First-principles data

compound & symmetry & theory & total magnetic moment [μB per formula unit] \\
\hline
InZn$_2$CdTe$_4$ & R3m & r2SCAN+rVV10 & 0.00 \\